Crystal; Space group; Case; Theory; Outward relaxation of surface Zn atoms relative to the slab center [angstrom]; Outward relaxation of surface Pd atoms relative to the slab center [angstrom]
L10 ZnPd; P4/mmm, tetragonal; (101) surface, ZnPd-terminated, with ZnPd beneath; r²SCAN; 0.09; -0.12